First-principles data

Calculations on Ca4LaPd5 (P4/mmm) with r2SCAN yield a 11 component of the elastic stiffness tensor in Voigt notation of 98.1 GPa, a 12 component of the elastic stiffness tensor in Voigt notation of 45.5 GPa, a 13 component of the elastic stiffness tensor in Voigt notation of 42.4 GPa, a 33 component of the elastic stiffness tensor in Voigt notation of 93.0 GPa, a 44 component of the elastic stiffness tensor in Voigt notation of 21.8 GPa and a 66 component of the elastic stiffness tensor in Voigt notation of 24.8 GPa. Calculations on ordered Sn0.125Ge0.875 (P-43m) (at 600 K) with r2SCAN yield a percentage ratio of third-order to harmonic forces under classical thermal sampling of 22, a percent of heat-carrying phonon scattering due to four-phonon processes of 16 and a percentage contribution of tunneling to thermal conductivity of 1. With r2SCAN, we obtain for La2Nb3Si4 (P2_1/c) a Fermi-level density of states of 0.53 per eV per atom. Calculations on CsGaC9Te2 (C2/m) with r²SCAN+rVV10 yield an atomic volume of 18.6 Å^3/atom.